Calculated properties

Q: What does r²SCAN give for Y3CuN (Cmcm)?
A: The C11 is 161 GPa, the C12 is 53.6 GPa, the C13 is 54.0 GPa, the C22 is 136 GPa, the C23 is 50.0 GPa and the C33 is 134 GPa.

Task: estimate the r²SCAN result for Mn2CoGaN (C2/m).
Answer: C44 75.8 GPa, C55 62.5 GPa, C66 88.5 GPa, C15 3.4 GPa, C25 -4.1 GPa and C35 16.1 GPa

Q: What does r2SCAN+rVV10 give for AuSb2S2 (P21/m)?
A: The C11 is 46.8 GPa, the C12 is 20.3 GPa, the C13 is 22.9 GPa, the C23 is 31.5 GPa and the C33 is 34.9 GPa.

Task: estimate the r2SCAN+rVV10 result for ordered Sr0.5Ca0.5LaSe2 (P2/m).
Answer: C11 107 GPa, C12 31.4 GPa, C13 46.8 GPa, C22 106 GPa, C23 46.9 GPa and C33 90.8 GPa

Q: What does r²SCAN give for TaRuGa (P-62m)?
A: The C11 is 362 GPa, the C12 is 205 GPa, the C13 is 145 GPa, the C33 is 314 GPa and the C44 is 86.0 GPa.

Q: What does r2SCAN+rVV10 give for BaSb2O4 (C2/m)?
A: The C44 is 14.5 GPa, the C55 is 4.7 GPa, the C66 is 1.9 GPa, the C15 is 3.0 GPa, the C25 is -0.3 GPa and the C35 is -0.3 GPa.

Q: What does r²SCAN give for Ho2Mo3Si4 (P2_1/c)?
A: The C46 is 3.1 GPa.

Q: What does r2SCAN+rVV10 give for LiSrBi (Pnma)?
A: The C44 is 34.0 GPa, the C55 is 26.3 GPa and the C66 is 30.2 GPa.

Task: estimate the r²SCAN result for Mg3IrPt2In3 (P-62m).
Answer: C11 176 GPa, C12 108 GPa, C13 93.2 GPa, C33 67.9 GPa and C44 49.2 GPa

Task: estimate the r²SCAN result for Y2PdSi3 (Fmmm).
Answer: C11 152 GPa, C12 50.1 GPa, C13 49.1 GPa, C22 249 GPa, C23 88.5 GPa and C33 250 GPa

Q: What does r²SCAN give for LaZn4Si3 (P4/mmm)?
A: The C11 is 128 GPa, the C12 is 72.0 GPa, the C13 is 55.4 GPa, the C33 is 161 GPa, the C44 is 73.9 GPa and the C66 is 43.4 GPa.

Q: What does r2SCAN+U give for Sr2Co(PO4)2 (P2_1/c)?
A: The C44 is 22.5 GPa, the C55 is 31.5 GPa, the C66 is 36.2 GPa, the C15 is 8.0 GPa, the C25 is 10.3 GPa and the C35 is 15.1 GPa.

Task: estimate the r²SCAN result for Cu2U3Se7 (P63).
Answer: C11 130 GPa, C12 37.7 GPa, C13 46.2 GPa, C33 96.3 GPa and C44 34.5 GPa

Q: What does r²SCAN give for Ni8RhTe8 (Fm-3m)?
A: The C11 is 136 GPa, the C12 is 66.7 GPa and the C44 is 35.4 GPa.

Q: What does r²SCAN give for Sr2LaAl9 (R-3m)?
A: The C11 is 116 GPa, the C12 is 33.5 GPa, the C13 is 34.3 GPa, the C33 is 126 GPa, the C44 is 40.6 GPa and the C14 is -7.9 GPa.

Task: estimate the r2SCAN+rVV10 result for SmB6O8[B(OH)3](OH)5 (P-1).
Answer: C44 9.9 GPa, C55 23.9 GPa, C66 38.5 GPa, C14 6.7 GPa, C15 4.4 GPa and C16 -0.1 GPa

Task: estimate the r2SCAN+rVV10 result for Gd(NO3)3 (P2_1/c).
Answer: C11 47.4 GPa, C12 18.1 GPa, C13 13.9 GPa, C22 89.2 GPa, C23 7.1 GPa and C33 43.8 GPa

Task: estimate the r²SCAN result for Ba5Ga2Sb (I4/mcm).
Answer: C11 42.2 GPa, C12 16.2 GPa, C13 16.9 GPa, C33 29.1 GPa, C44 16.6 GPa and C66 17.7 GPa

Task: estimate the r²SCAN result for Zn5Al4 (I4/mmm).
Answer: C11 129 GPa, C12 93.1 GPa, C13 51.9 GPa, C33 165 GPa, C44 18.4 GPa and C66 61.6 GPa

Q: What does r²SCAN give for Ag2Zn2Al (C2/c)?
A: The C11 is 180 GPa, the C12 is 76.0 GPa, the C13 is 76.5 GPa, the C22 is 158 GPa, the C23 is 71.7 GPa and the C33 is 157 GPa.

Q: What does r2SCAN+U give for Ni3Mo2O8(SeO3) (P-1)?
A: The C44 is 47.1 GPa, the C55 is 54.0 GPa, the C66 is 49.8 GPa, the C14 is 5.7 GPa, the C15 is 7.7 GPa and the C16 is -1.8 GPa.

Task: estimate the r²SCAN result for CaPdIn2 (Cmcm).
Answer: C11 110 GPa, C12 46.4 GPa, C13 61.6 GPa, C22 89.0 GPa, C23 47.2 GPa and C33 96.6 GPa

Task: estimate the r²SCAN result for BaMg2Pt (Cmcm).
Answer: C11 73.0 GPa, C12 24.2 GPa, C13 35.6 GPa, C22 51.0 GPa, C23 20.6 GPa and C33 66.3 GPa

Q: What does r²SCAN give for RhPdCuGa (F-43m)?
A: The C11 is 262 GPa, the C12 is 164 GPa and the C44 is 101 GPa.